DFT results

Within r2SCAN, orthorhombic Ca$_2$YZn$_3$ in Cmmm, no. 65 is found to have a calculated E$_g$ of 0.0 eV.
Within r2SCAN, N at the O position in tetragonal Cl$_5$Cs$_2$MoO in I4mm, no. 107 (1 in 4) is found to have a total magnetization of the cell of 3 μ_B and a largest atomic spin magnetic moment of 0.480 μ_B.